{"formula": "La6MoO12", "sg": "R-3", "case": "interstitial Mo", "xc": "r²SCAN with HSE06 band edges", "remark": "further charges may be stable", "zero phonon line (electron capture at charge +6) [eV]": 1.92, "relaxation energy (electron capture at charge +6) [eV]": 1.09, "classical barrier to nonradiative capture (electron capture at charge +6) [eV]": 0.16, "emission peak if radiative (electron capture at charge +6) [eV]": 0.83}
{"formula": "Ba2SrAl2As4", "sg": "C2/m", "case": "electrons", "xc": "r²SCAN+SOC", "remark": "The undoped crystal's own electrons and holes change the coefficient by 10 μV/K or more up to 10¹⁸ per cm³ at 600 K and up to 10¹⁹ at 900 K, and the second set's often at heavier doping and lower temperature too. Those values hang on the gap, and on giving electrons and holes the same relaxation time. r2SCAN usually makes a gap too narrow. HSE06 gives these bands a gap of 0.76 eV", "highest power factor over relaxation time (300 K) [×10¹⁰ W/(m K² s)]": 4.5, "highest power factor over relaxation time (600 K) [×10¹⁰ W/(m K² s)]": 15, "highest power factor over relaxation time (900 K) [×10¹⁰ W/(m K² s)]": 27}
{"formula": "La3InO6", "sg": "Cmc21", "case": "O vacancy, site 8b at 0.16 0.01 0.27, in the growth that favours it most", "xc": "r²SCAN with HSE06 band edges", "remark": "further charges may be stable", "formation energy with Fermi level at valence band top (charge +2) [eV]": -4.27, "formation energy with Fermi level at valence band top (charge +1) [eV]": -0.82, "formation energy with Fermi level at valence band top (charge 0) [eV]": 2.72}
{"formula": "CdGaSbTe", "sg": "R3m", "case": "300 K", "xc": "r²SCAN+rVV10", "cubic forces at classical thermal displacements percent of harmonic": 20, "four phonon percent of heat carrying phonons scattering": 21, "tunnelling percent of conductivity": 1}